crystal & symmetry & method & result \\
\hline
LuHfAsSe & R3m & r2SCAN & unit cell volume (hexagonal axes, 12 atoms) 254.2 Å³; volume per atom 21.18 Å³ \\
Zr2SiN4 & P21/m & r2SCAN & cell volume (28 atoms) 345.2 Å³ \\
RhCo2Al3 & P4/mmm, no. 123 & r²SCAN+rVV10 & cell volume 71.45 Å³; number of atoms in the cell 6 \\
Hg8Cd15TcSe16S8 & P1 & r²SCAN+rVV10 & cell volume V (48 atoms) 1315 Å³ \\
Rb2TlNpF8 & I-4m2, no. 119 & r2SCAN & volume of the unit cell (24 atoms) 456.5 Å³ \\
Y2C3N6 & C2/m, no. 12 & PET-OMAD-S (machine-learned potential) & volume of the unit cell 275.0 Å³; number of formula units Z 2 \\
Cu3Ga & Pmmm & PBEsol & volume of the conventional unit cell (Z = 1) 49.07 Å³ \\
LuIr3 & Pm-3m, no. 221 & PBE & cell volume V (4 atoms) 64.88 Å³ \\
SnZrS2Se2 & C2/m, no. 12 & r²SCAN+D3(BJ) & unit cell volume (Z = 2) 297.5 Å³ \\
In4SiS3 & Cmmm, no. 65 & PBEsol & cell volume V (16 atoms) 343.1 Å³; volume per atom 21.44 Å³ \\
TiCrSn2O8 & Immm, no. 71 & SOGGA & unit cell volume (Z = 2) 263.7 Å³; volume per atom 10.99 Å³ \\
MnSe & R-3m & LDA & cell volume V (hexagonal axes, 6 atoms) 108.4 Å³; volume per atom 18.06 Å³ \\
InSbS & P21/m & vdW-DF2 & unit-cell volume (Z = 2) 192.5 Å³ \\
LiSmO2 & Pnma, no. 62 & PBEsol & volume of the unit cell (Z = 4) 186.7 Å³; volume per atom 11.67 Å³ \\
Ta4CrC4 & I4/m, no. 87 & PBEsol & unit cell volume 205.1 Å³; number of atoms in the cell 18 \\
La4NiPt5Mn2Si8 & Fmm2 & SevenNet-l3i5 (machine-learned potential) & volume of the conventional unit cell 1424 Å³; number of formula units Z 4 \\
Na2ScInI6 & R3 & LDA & unit cell volume (hexagonal axes, 30 atoms) 1068 Å³ \\
Ca2AsBr & R-3m, no. 166 & r²SCAN+rVV10 & volume of the conventional unit cell (hexagonal axes, 12 atoms) 334.0 Å³ \\
V3Cr2W3 & Fmmm, no. 69 & r2SCAN & volume of the conventional unit cell (Z = 4) 443.1 Å³ \\
AgTcCl6 & Pc, no. 7 & r²SCAN+rVV10 & unit cell volume (Z = 2) 367.4 Å³ \\
CuAu2TiSe4 & P2/m, no. 10 & r²SCAN+rVV10 & cell volume V 752.0 Å³; number of atoms in the cell 32 \\
Cu2SbPS6 & Cm, no. 8 & r2SCAN & unit cell volume 471.0 Å³; number of formula units Z 2 \\
BaSrSn2N4 & I-4, no. 82 & r2SCAN & unit cell volume (16 atoms) 285.6 Å³ \\
ZrVO4 & Pc & PET-OMat-S (machine-learned potential) & unit-cell volume (Z = 2) 133.0 Å³; volume per atom 11.09 Å³ \\
FeCo2 & R3m & PBEsol & unit-cell volume (hexagonal axes) 198.5 Å³; number of formula units Z 6; volume per atom 11.03 Å³ \\
Ti10TaNb & C2/m, no. 12 & vdW-DF2 & unit-cell volume 435.7 Å³; number of formula units Z 2; volume per atom 18.15 Å³ \\
BaPd4B & P6/mmm & r2SCAN & conventional cell volume (Z = 2) 207.7 Å³ \\
Zn4In3Al3Sb2N12 & P1, no. 1 & r²SCAN+rVV10 & volume of the conventional unit cell (24 atoms) 305.0 Å³ \\
COTe & R3m, no. 160 & r²SCAN+D3(BJ) & cell volume V (hexagonal axes) 247.1 Å³; number of atoms in the cell 9 \\
InAlSb2 & P-4m2 & PET-OMat-S (machine-learned potential) & cell volume V 132.8 Å³; number of formula units Z 1 \\
hcp yttrium & P6_3/mmc, no. 194 & r²SCAN+SOC & cell volume (2 atoms) 67.02 Å³ \\
Pd5Br2Cl8 & C2/m, no. 12 & r²SCAN+rVV10 & conventional cell volume (30 atoms) 695.7 Å³ \\